PET-OMAD-S (machine-learned potential) run on antiperovskite InLa3N finished: lowest optical phonon at the zone centre (negative if imaginary) = 51.06 cm⁻¹, mean linear thermal expansion coefficient at 300 K = 8.233 10⁻⁶/K, mean Grüneisen parameter at 300 K = 1.082, heat capacity at constant pressure at 300 K = 121.60 J/(mol K), entropy at 298.15 K = 238.00 J/(mol K)
PET-OMAD-S (machine-learned potential) run on gamma-titanium aluminide (TiAl) finished: lowest optical phonon at the zone centre (negative if imaginary) = 267.6 cm⁻¹, mean linear thermal expansion coefficient at 300 K = 10.40 10⁻⁶/K, mean Grüneisen parameter at 300 K = 1.418, heat capacity at constant pressure at 300 K = 45.18 J/(mol K), entropy at 298.15 K = 48.20 J/(mol K); vs experiment: TiAl (δ): standard entropy 52.3 J/(mol K) (298 K); TiAl (γ, P4/mmm): linear thermal expansion coefficient 11 10⁻⁶/K (polycrystal, 300 K)